Calculated properties

MoBaSe$_{3}$ (Pm-3m, cubic) by PET-MAD-S 1.6 (machine-learned potential) => volume of the unit cell 126.7 Å³, number of formula units Z 1
ZnCoIr$_{2}$ (P4mm, tetragonal) by SevenNet-l3i5 (machine-learned potential) => cell volume V (Z = 1) 54.18 Å³
Sb3S4 (R-3m) by DFT (LDA) => volume of the conventional unit cell (hexagonal axes) 486.8 Å³, number of formula units Z 3, volume per atom 23.18 Å³
Bi$_{4}$Cd$_{4}$CaSr (P2/m, monoclinic) by SevenNet-l3i5 (machine-learned potential) => conventional cell volume 328.7 Å³, number of formula units Z 1
rock salt PbTe (Fm-3m, cubic) by hybrid DFT (HSE06) => volume of the unit cell (8 atoms) 277.6 Å³
SrBaH$_{3}$NO$_{6}$ (P-6, hexagonal) by PBE+D3 => cell volume (Z = 1) 147.7 Å³
CsI$_{2}$ (C2/m, monoclinic) by DFT (r2SCAN) => conventional cell volume (12 atoms) 668.8 Å³, volume per atom 55.73 Å³
ZrS2Cl2 (C2/m) by r2SCAN+rVV10 => volume of the unit cell (20 atoms) 467.2 Å³, volume per atom 23.36 Å³
Ti$_{7}$Ge (Fm-3m, cubic) by DFT (r2SCAN) => unit-cell volume 531.2 Å³, number of formula units Z 4
NiAl (R-3m) by MACE-MPA-0 (machine-learned potential) => volume of the unit cell (hexagonal axes, 6 atoms) 74.73 Å³
BAsO$_{3}$ (R3, rhombohedral) by r2SCAN+rVV10 => unit cell volume (hexagonal axes, 15 atoms) 199.8 Å³
VCrAlO$_{7}$ (P1, triclinic) by r2SCAN+U => unit cell volume 124.4 Å³, number of atoms in the cell 10
Ni$_{2}$Mg$_{5}$La (Immm, orthorhombic) by DFT (r2SCAN) => unit cell volume 330.9 Å³, number of atoms in the cell 16, volume per atom 20.68 Å³
GeSeTe (Pmm2) by DFT (LDA) => unit cell volume 80.31 Å³, number of atoms in the cell 3
TiGeO$_{4}$ (Cmmm, orthorhombic) by SevenNet-0 (machine-learned potential) => volume of the conventional unit cell 123.0 Å³, number of formula units Z 2
RhNi$_{3}$Se$_{4}$ (P-43m, cubic) by DFT (r2SCAN) => unit cell volume 145.0 Å³, number of formula units Z 1